{"compound": "Hg2V2O7", "space_group": "Pnma, orthorhombic", "method": "DFT (r2SCAN)", "second-order elastic constant C44 [GPa]": 48.0, "second-order elastic constant C55 [GPa]": 25.6, "second-order elastic constant C66 [GPa]": 30.4}
{"compound": "tetragonal Ti5Si4(001) on top of tetragonal MgTa2O6(100)", "method": "r²SCAN+rVV10", "minimum distance across the interface d_min [Å]": 1.87, "interface dipole potential step ΔV [eV]": -0.960}
{"compound": "BaAl2O4", "space_group": "Ama2, orthorhombic", "system": "(001) biaxial strain, ε_∥ = +2%, ε_⊥ = 0", "method": "DFT (r2SCAN)", "minimum optical phonon frequency ω_min at the Γ point (imaginary modes negative) [1/cm]": 30.92, "average high-frequency dielectric constant": 2.843, "static refractive index n(0) averaged over directions": 1.686, "experiment": "unstrained BaAl2O4 (P63): refractive index = 1.683 (at 589 nm)"}
{"compound": "ScMoO4", "space_group": "Pbcn", "method": "r²SCAN+U shifted to the HSE06 gap", "RI at 589 nm (along a)": 2.61, "refractive index at 589 nm for light polarized along b": 2.59, "refractive index n_c at 589 nm": 2.61}
{"compound": "K2EuNb6F18", "space_group": "R-3, rhombohedral", "method": "DFT (r2SCAN)", "3p-projected electron count per K site in the occupied bands": 6.0, "occupied K 3p band center relative to the valence band maximum [eV]": -15.66, "5d-projected electron count per Eu site in the occupied bands": 0.6, "occupied Eu 5d band center relative to the valence band maximum [eV]": -7.65, "4f-projected electron count per Eu site in the occupied bands": 6.9, "occupied Eu 4f band center relative to the valence band maximum [eV]": -0.17}
{"compound": "RuC4O4", "space_group": "Ibam, orthorhombic", "system": "N on the O site", "method": "r²SCAN+rVV10, against HSE06's band edges", "acceptor transition level relative to the valence band maximum [eV]": 1.06, "distance of the deepest charge transition level from the closer band edge [eV]": 1.06}
{"compound": "Pd2CuAl3", "space_group": "P-3m1, trigonal", "method": "DFT (r2SCAN)", "average partial charge on palladium by Bader partitioning [e]": -2.14, "average partial charge on copper by Bader partitioning [e]": -0.94, "average partial charge on aluminum by Bader partitioning [e]": 1.74}
{"compound": "AgNbO4", "space_group": "C2, monoclinic", "method": "DFT (r2SCAN)", "mass per unit volume [g/cm³]": 5.13, "E_hull (compound itself excluded from the hull) [meV atom⁻¹]": 40, "E_coh per atom [eV atom⁻¹]": 5.16}
{"compound": "Ba4PtTi3O12", "space_group": "P3m1", "method": "DFT (r2SCAN)", "ΔE_hull [meV atom⁻¹]": 3, "E_coh per atom [eV atom⁻¹]": 6.09, "mass per unit volume [g/cm³]": 6.72, "DFT+SOC formation energy [eV atom⁻¹]": -2.998}
{"compound": "Zr5VN6", "space_group": "P-3m1, trigonal", "method": "DFT-PBEsol", "remark": "not the ground state; doubtful", "volume [Å³ per atom]": 11.2}
{"compound": "C23H15BrO", "space_group": "P21, monoclinic", "method": "r²SCAN+rVV10 shifted to the HSE06 gap", "n_∞": 2.01, "ion-clamped dielectric constant": 4.03, "589 nm refractive index": 2.15, "Δn(λ → ∞)": 0.420, "birefringence value (Δn) at λ = 589 nm": 0.493, "Abbe number V_d": 7.9}
{"compound": "HfZr2Pd4Sb4", "space_group": "I-42m", "system": "at 600 K", "method": "DFT (r2SCAN)", "median mean free path of heat-carrying phonons [nm]": 43, "median heat-carrier speed [km s⁻¹]": 2.2, "median phonon lifetime (heat-carrying modes) [ps]": 16}
{"compound": "Lu(CH3ON)2(HCO2)3", "space_group": "C2, monoclinic", "method": "DFT (r2SCAN)", "largest thin-film piezoelectric coefficient e_31,f [C m⁻²]": 0.18, "highest figure of merit for piezoelectric energy harvesting [GPa]": 0.6}
{"compound": "PtZnBi", "space_group": "F-43m, cubic", "method": "DFT (r2SCAN)", "volume [Å³ per atom]": 21.4}
{"compound": "RbNaHgF6", "space_group": "P312, trigonal", "method": "DFT (LDA)", "remark": "doubtful: a missing or small moment may come from starting with too little spin, or none", "electronic DOS in a window of about ±0.2 eV centered on the Fermi energy [states/eV per atom]": 1.197}
{"compound": "Sc6S5", "space_group": "C2/m, monoclinic", "system": "neutral S interstitial, 33-atom supercell", "method": "MS-PBEl", "electronic DOS in a window of about ±0.4 eV centered on the Fermi energy [states/eV per atom]": 0.501}
{"compound": "ZrTaZn4", "space_group": "F-43m, cubic", "method": "DFT (r2SCAN)", "maximum sphere-projected spin moment [μ_B]": 0.66}
{"compound": "Y3Pd2In2", "space_group": "Cmmm, orthorhombic", "method": "DFT (r2SCAN)", "⟨V_Bader⟩(Y) [Å³]": 17.0, "⟨V_Bader⟩(Pd) [Å³]": 23.9, "⟨V_Bader⟩(In) [Å³]": 33.7}
{"compound": "HfCuAl", "space_group": "Imma, orthorhombic", "method": "DFT (r2SCAN)", "calculated E_g^SOC [eV]": 0.00}
{"compound": "V3AsTe3", "space_group": "P63/m, hexagonal", "system": "(11-20) facet, outermost layer half a plane of As, subsurface V, from the bulk band edges", "method": "hybrid DFT (HSE06)", "surface electron affinity χ [eV]": 4.85}
{"compound": "AlGa3N2As2", "space_group": "P3m1, trigonal", "system": "at 4 gigapascals", "method": "DFT-PBEsol", "volume [Å³ per atom]": 15.7}
{"compound": "perovskite GdCrO3", "method": "r²SCAN+U shifted to the HSE06 gap", "n_∞": 2.15, "ion-clamped dielectric constant": 4.61, "589 nm refractive index": 2.19, "Δn(λ → ∞)": 0.027, "birefringence value (Δn) at λ = 589 nm": 0.030, "Abbe number V_d": 36}
{"compound": "rhombohedral Bi2GeTe4(0001) on cubic ZrO2(111)", "method": "r²SCAN+rVV10 with HSE06 band edges", "VBM of Bi2GeTe4 relative to ZrO2 [eV]": 2.95}
{"compound": "TiSn2PtSe8", "space_group": "Cm, monoclinic", "method": "DFT (LDA)", "electronic DOS in a window of about ±0.4 eV centered on the Fermi energy [states/eV per atom]": 0.310}